La2RhIrB2N2 (space group P-4m2) by DFT (r2SCAN) => bulk resistivity at room temperature 19.0 μΩ-cm
Ti4InSnC2 (space group P-6m2) by DFT (r2SCAN) => bulk resistivity at room temperature 17.3 μΩ-cm
ScTiCu4GaAl (space group P4/mmm) by DFT (PBEsol) => bulk resistivity at room temperature 16.0 μΩ-cm
Nb3Ru (space group Immm) by DFT (r2SCAN) => bulk resistivity at room temperature 10.1 μΩ-cm
NbV3CN3 (space group P3m1) by DFT (PBEsol) => bulk resistivity at room temperature 24.1 μΩ-cm
Fe6Ga (space group R-3m) by DFT (PBEsol) => bulk resistivity at room temperature 28.0 μΩ-cm
TaNbMoAl (space group P4mm) by DFT (PBEsol) => bulk resistivity at room temperature 29.4 μΩ-cm
CaPtSi3 (space group I4mm) by DFT (r2SCAN) => bulk resistivity at room temperature 23.0 μΩ-cm